Computed values

Task: estimate the DFT-r2SCAN result for Ba2YAuO6 (space group Fm-3m) (at 600 K).
Answer: frequency below which heat is carried in 100 nm grains (50%) 100 cm-1 and frequency below which heat is carried in 100 nm grains (90%) 287 cm-1

Q: What does DFT-r2SCAN give for huntite-type YGa3(BO3)4 (space group R32) (at 600 K)?
A: The frequency below which heat is carried in 100 nm grains (50%) is 114 cm-1 and the frequency below which heat is carried in 100 nm grains (90%) is 334 cm-1.